First-principles data

1. HfBi2Sb (Cmc21): r²SCAN conventional cell volume 429.4 Å³, number of formula units Z 4
2. In2TlK3I6 (Cm, #8): HSE conventional cell volume (24 atoms) 1089 Å³
3. PtLa2CaO6 (P21/c, #14): r²SCAN conventional cell volume (Z = 2) 275.8 Å³
4. Co2Ni3 (C2/c, #15): r²SCAN conventional cell volume 211.8 Å³, number of formula units Z 4, volume per atom 10.59 Å³
5. Cu3LiS2 (Pn-3m, #224): r²SCAN conventional cell volume (12 atoms) 169.3 Å³
6. Ti5PtZn2 (I4/mmm): r²SCAN conventional cell volume (Z = 2) 252.6 Å³, volume per atom 15.79 Å³
7. AgMoTiHf (P4mm, #99): PET-OMat-S (machine-learned potential) conventional cell volume (4 atoms) 72.07 Å³
8. Pt5Au (P4/mmm): HSE12 conventional cell volume (Z = 1) 93.02 Å³
9. PbY (Cmcm, #63): SevenNet-l3i5 (machine-learned potential) conventional cell volume 238.1 Å³, number of atoms in the cell 8
10. Ba3CdNb2O9 (P-3m1): r²SCAN conventional cell volume 218.7 Å³, number of atoms in the cell 15, volume per atom 14.58 Å³
11. In2Hg2Te (R-3m, #166): r2SCAN+rVV10 conventional cell volume (hexagonal axes, Z = 3) 420.9 Å³
12. KCl (P63/mmc, #194): r²SCAN conventional cell volume 154.3 Å³, number of atoms in the cell 4
13. AgCaP (P-62m, #189): r²SCAN conventional cell volume (9 atoms) 179.1 Å³
14. CSiO4 (F-43m, #216): GGA-PBEsol conventional cell volume (Z = 4) 321.3 Å³
15. tetragonal perovskite TiBaO3: GGA-PBE conventional cell volume (Z = 1) 67.14 Å³, volume per atom 13.43 Å³
16. ZnVO5P (C2/c, #15): r2SCAN+U conventional cell volume 367.7 Å³, number of atoms in the cell 32
17. MoRe4Ta2 (C2/m, #12): GGA-PBEsol conventional cell volume (Z = 2) 216.5 Å³
18. Sr3BaO8 (Fmmm, #69): vdW-DF conventional cell volume 811.4 Å³, number of formula units Z 4, volume per atom 16.90 Å³
19. SnGaAuZr (P-1, #2): MS-PBEl conventional cell volume 76.27 Å³, number of atoms in the cell 4
20. W4Mo4Nb2Ta (C2/m, #12): GGA-PBEsol conventional cell volume (22 atoms) 351.4 Å³, volume per atom 15.97 Å³
21. PdTi3Pt4Si2Ge2 (I4mm, #107): r²SCAN conventional cell volume 376.1 Å³, number of atoms in the cell 24
22. D022 Pt3Ta (I4/mmm, #139): r²SCAN conventional cell volume 124.7 Å³, number of atoms in the cell 8
23. Pd7In (Fm-3m): DFT-LDA conventional cell volume 467.8 Å³, number of formula units Z 4
24. Cd3Hg2S4Se (R3m, #160): GGA-PBEsol conventional cell volume (hexagonal axes) 773.2 Å³, number of atoms in the cell 30
25. LuKF4 (Pmma, #51): r²SCAN conventional cell volume (Z = 2) 202.8 Å³
26. AuRb (P63/mmc, #194): r2SCAN+rVV10 conventional cell volume 143.4 Å³, number of atoms in the cell 4
27. AuIn3Sr4N4 (I4mm, #107): MACE-MPA-0 (machine-learned potential) conventional cell volume (Z = 2) 495.0 Å³
28. Sn6Sc10N (P-31m, #162): r²SCAN conventional cell volume 369.4 Å³, number of atoms in the cell 17, volume per atom 21.73 Å³
29. GaAgP2Se6 (Pbca, #61): r2SCAN+rVV10 conventional cell volume 2053 Å³, number of atoms in the cell 80
30. TlCuRb2F6 (Fm-3m, #225): GGA-PBEsol conventional cell volume 652.0 Å³, number of atoms in the cell 40
31. MgSiO3 (C2/m, #12): rigid-ion Morse (force field) conventional cell volume 203.0 Å³, number of formula units Z 4, volume per atom 10.15 Å³
32. PtSi2O6 (I4/mmm, #139): r²SCAN conventional cell volume (36 atoms) 571.3 Å³